We ran r2SCAN meta-GGA on Pd2IrO6 [Pnnm] and found that its size of the spin moment per iridium atom with spin-orbit interaction included is 0.41 μB and its total spin mag. moment incl. SO coupling is 0.93 μB per formula unit.
We ran r2SCAN+rVV10 on ordered FeTe0.75Se0.25 [C2] and found that its size of the spin moment per iron atom with spin-orbit interaction included is 3.03 μB.
When Co2Ni3Pt2 [C2/m] is calculated with r2SCAN meta-GGA, the size of the spin moment per cobalt atom with spin-orbit interaction included is 2.09 μB, the size of the spin moment per nickel atom with spin-orbit interaction included is 0.83 μB, the size of the spin moment per platinum atom with spin-orbit interaction included is 0.37 μB and the total spin mag. moment incl. SO coupling is 6.92 μB per formula unit.
When LiCeSnBr6 [P-31c] is calculated with r2SCAN+U, the size of the spin moment per cerium atom with spin-orbit interaction included is 1.00 μB and the total spin mag. moment incl. SO coupling is 0.99 μB per formula unit.
We ran r2SCAN meta-GGA on LaMnIrGe2 [I-4m2] and found that its size of the spin moment per manganese atom with spin-orbit interaction included is 3.56 μB.
When Ac2FeNpO8 [P-1] is calculated with r2SCAN+U, the size of the spin moment per iron atom with spin-orbit interaction included is 2.56 μB and the total spin mag. moment incl. SO coupling is 3.00 μB per formula unit.
When Cs2PaU2S6 [C2/m] is calculated with r2SCAN+rVV10, the size of the spin moment per protactinium atom with spin-orbit interaction included is 0.92 μB, the size of the spin moment per uranium atom with spin-orbit interaction included is 2.34 μB and the total spin mag. moment incl. SO coupling is 6.71 μB per formula unit.
We ran r2SCAN meta-GGA on Cs2K3OsO6 [C2/m] and found that its size of the spin moment per osmium atom with spin-orbit interaction included is 0.35 μB.
We ran r2SCAN meta-GGA on Fe2NiPt9 [P4/mmm] and found that its size of the spin moment per iron atom with spin-orbit interaction included is 3.53 μB, its size of the spin moment per nickel atom with spin-orbit interaction included is 0.88 μB, its size of the spin moment per platinum atom with spin-orbit interaction included is 0.35 μB and its total spin mag. moment incl. SO coupling is 10.69 μB per formula unit.
When Ir2FeSi [Cmcm] is calculated with r2SCAN meta-GGA, the size of the spin moment per iridium atom with spin-orbit interaction included is 0.33 μB, the size of the spin moment per iron atom with spin-orbit interaction included is 3.33 μB and the total spin mag. moment incl. SO coupling is 3.93 μB per formula unit.
When NiPt6Cu [C2/m] is calculated with r2SCAN meta-GGA, the size of the spin moment per nickel atom with spin-orbit interaction included is 1.00 μB, the size of the spin moment per platinum atom with spin-orbit interaction included is 0.21 μB and the total spin mag. moment incl. SO coupling is 2.19 μB per formula unit.
When TaFeRhGa [F-43m] is calculated with r2SCAN meta-GGA, the size of the spin moment per iron atom with spin-orbit interaction included is 1.98 μB and the size of the spin moment per rhodium atom with spin-orbit interaction included is 0.15 μB.
When Rb2LaCeTe4 [P2/m] is calculated with r2SCAN+rVV10, the size of the spin moment per cerium atom with spin-orbit interaction included is 1.04 μB.
When PuSnCl5 [P21/m] is calculated with r2SCAN+rVV10, the size of the spin moment per plutonium atom with spin-orbit interaction included is 4.52 μB and the total spin mag. moment incl. SO coupling is 4.85 μB per formula unit.
When CsIn2PuI6 [P1] is calculated with r2SCAN+U, the size of the spin moment per plutonium atom with spin-orbit interaction included is 4.77 μB and the total spin mag. moment incl. SO coupling is 4.87 μB per formula unit.
We ran r2SCAN meta-GGA on Y4PuSe5 [Immm] and found that its size of the spin moment per plutonium atom with spin-orbit interaction included is 4.95 μB.